Simulation summary

compound & theory & log10 of the p-type carrier density in 1/cm³ & base-10 logarithm of the compensating charge per cubic centimeter & solid solubility as log10(atoms/cm³) & supersaturation Δμ [eV] \\
\hline
4H-SiC, doped with 10^17.8 cm⁻³ Al, grown at 2100 °C with anion share 1 & VASP (PBEsol with hybrid band edges) & 15.73 & 14.7 & 20.24 & -1.74 \\